First-principles data

CaAgAuIn (space group F-43m, #216) | r2SCAN | plasma frequency 6.62 eV | rms Fermi velocity 9.81 ×10⁵ m/s | resistivity times mean free path 11.5 ×10⁻¹⁶ Ω m²
orthorhombic SiP (space group Cmc21) | r2SCAN+rVV10 | energy above hull 0.0 meV/atom | cohesive energy 4.35 eV/atom | density 2.36 g/cm³ [lab value: density 2.4 g/cm³ (powder)]
CuInHfS3 (space group Cmcm, #63) | r2SCAN | energy above hull 41 meV/atom | cohesive energy 4.68 eV/atom | density 5.98 g/cm³ | formation energy with spin-orbit coupling -1.092 eV/atom
SrGa2Se4 (space group Cccm), holes | HSE06+SOC | Seebeck coefficient at 600 K (doping 1e+18 per cm³) 681 μV/K | Seebeck coefficient at 600 K (doping 1e+19 per cm³) 483 μV/K | Seebeck coefficient at 600 K (doping 1e+20 per cm³) 287 μV/K | Seebeck coefficient at 600 K (doping 1e+21 per cm³) 105 μV/K
Au3Cu2 (space group Immm), (001) surface, 7.5 Å film | HSE06 | work function 4.74 eV
Ag2CdSnSe2S2 (space group Fmm2, #42) | r2SCAN+rVV10 | volume 25.8 Å³ per atom
amorphous Co66B22Ta12 | r2SCAN (remark: a learned potential made the glass) | density 10.1 g/cm³
In4S3 (space group C2/m), temperature: 600, bands: hse06, carriers: holes, doping: 19 | AMSET without the carriers' screening of phonons (r2SCAN's bands fitted to HSE06's, with spin-orbit coupling) | Seebeck coefficient with 10¹⁹ holes per cm³ at 600 K by AMSET 440 μV/K | peak power factor with holes at 600 K by AMSET 7.5 μW/(cm K²) | peak power factor with holes at 600 K by AMSET along the best axis 17.4 μW/(cm K²) | ratio of the best axis's peak power factor with holes at 600 K by AMSET to the worst axis's at that doping 20.3 | peak figure of merit with holes at 600 K for an assumed lattice 0.37
CaBiF5 (space group C2/c, #15) | r2SCAN | electron mass (along c) 0.66 m_e | electron mass (along b) 4.3 m_e
amorphous Sb36Te42Se22 | r2SCAN+rVV10 (remark: a learned potential made the glass; its conductivities tend to be high) | Cahill-Pohl minimum thermal conductivity at 300 K 0.24 W/(m K) | Cahill-Pohl minimum thermal conductivity at high temperature 0.24 W/(m K) | longitudinal speed of sound 2.19 km/s | transverse speed of sound 1.16 km/s
SrCa2Au (space group Pnma, #62) | PET-MAD-S 1.6 (machine-learned potential) (remark: without LO-TO splitting) | highest zone-center phonon frequency 180 cm⁻¹
La6ZrNbBi10 (space group P-31m, #162) | r2SCAN | density 9.426 g/cm³ | mean distance to the nearest neighbour 3.162 Å | lattice constant a 9.880 Å | lattice constant c 6.476 Å | mean distance from the Zr site to its 8 nearest neighbours 3.086 Å
Dy3Ni13B2 (space group P6/mmm, #191) | r2SCAN | nearest neighbours (Ni–B) 2.02 Å | nearest neighbours (Ni–Ni) 2.40 Å | nearest neighbours (Dy–B) 2.83 Å | nearest neighbours (Dy–Ni) 2.83 Å
Ga2In2As2PSb (space group P2, #3) | SevenNet-l3i5 (machine-learned potential) | bulk modulus 51 GPa
SrZrF6 (strontium hexafluorozirconate) (space group Cmme, #67), Al-on-Zr substitution | r2SCAN with HSE06 band edges (remark: further charges may be stable) | transition level above valence band (0/-1) 2.05 eV | transition level below conduction band (0/-1) 6.67 eV
Ca2AgUS5 (space group Cmc21) | r2SCAN | band centre from the valence band top (filled shells, S 3p) -2.31 eV
CaBi6V4O20 (space group P-1, #2), Pm-on-Ca substitution | HSE06 (remark: further charges may be stable; 4f levels left out) | transition level above valence band (+1/0) 3.01 eV | transition level below conduction band (+1/0) 0.97 eV
columbite-type MgV2O6 (space group Pbcn), at 600 K | r2SCAN | median free path (heat carriers) 6.8 nm | median speed (heat carriers) 3.6 km/s | median lifetime (heat carriers) 1.7 ps
Sc2CuGa2 (space group C2/m, #12) | r2SCAN | mean Bader basin volume (Sc) 12.2 Å³ | mean Bader basin volume (Cu) 18.2 Å³ | mean Bader basin volume (Ga) 23.3 Å³
Al5NP4 (space group I-4) | r2SCAN | lowest optical phonon at the zone centre (negative if imaginary) 177.7 cm⁻¹ | mean lattice thermal conductivity at 300 K 58.52 W/(m K) | lattice thermal conductivity across the c axis at 300 K 59.55 W/(m K) | lattice thermal conductivity along the c axis at 300 K 56.45 W/(m K) | mean lattice thermal conductivity at 300 K with a single isotope of each element 58.52 W/(m K)
Sc2Ni2Ga (space group Immm) | r2SCAN | absorption of a small sphere in water (400 to 700 nm) 16 μm²/μm³ | absorption of a small sphere in water (700 to 1350 nm) 6.5 μm²/μm³
CuGaGe (space group F-43m, #216) | LDA (remark: doubtful: it includes the strain energy of another functional's geometry) | formation energy -0.01 eV per atom
GeH3BCl5PSi (space group P2_1/m, #11), under an applied pressure of 1 GPa | rVV10 | calculated smallest direct gap 2.720 eV
CdBeSe2 (space group Pna2_1, #33), Al-on-Be substitution, at the defect's most favorable μ limit | r2SCAN with HSE06 band edges | formation energy with Fermi level at valence band top (charge +1) -1.58 eV | formation energy with Fermi level at valence band top (charge 0) 1.20 eV | formation energy with Fermi level at valence band top (charge -1) 4.12 eV
HfSiO4 (hafnium(IV) silicate) (space group I4_1/amd, #141), +3% (001) biaxial strain | MGGAC | calculated smallest direct gap 5.998 eV
Na3Lu(CO3)3 (space group Ama2, #40) | r2SCAN | energy above hull 0.0 meV/atom | cohesive energy 5.63 eV/atom | density 3.83 g/cm³
MoMnGaC (space group P-6m2) | r2SCAN | net magnetic moment 0.00 μB per atom
ScSbSe3 (space group R3m, #160), calculated at 300 K | r2SCAN+rVV10 | lattice thermal conductivity (a) 3.9 W/(m K) | lattice thermal conductivity (b) 3.9 W/(m K) | lattice thermal conductivity (c) 1.4 W/(m K)
ScTi5N6 (space group C2/m, #12), under an applied pressure of 2 GPa | PBEsol | volume 9.5 Å³ per atom
Rb2CaCu2Cl6 (space group C2/m, #12) | r2SCAN+rVV10 | electron mass (along b) 0.44 m_e | electron mass (along a) 0.52 m_e | electron mass (normal to the ab plane) 0.64 m_e
Al3O3(PO4) (space group R3m, #160) | r2SCAN | refractive indices for light polarised (across c) 1.669 | refractive indices for light polarised (along c) 1.660
FeIn2Si (space group P63/mmc) | PET-OMat-S (machine-learned potential) (remark: doubtful: it relaxed to a cell whose proportions differ from the given one's by over 8%) | lowest optical phonon at the zone centre (negative if imaginary) 60.30 cm⁻¹